Calculated properties

Compound	Space group	Method	Electron mass in the lightest direction within the layers in r2SCAN [mₑ]	Ratio of the heaviest to the lightest electron mass within the layers in r2SCAN
CdLaI5	C2/m, No. 12	derived from a calculation of effective masses (r2SCAN on HSE06+D3's structure, without spin-orbit coupling)	0.76	7.5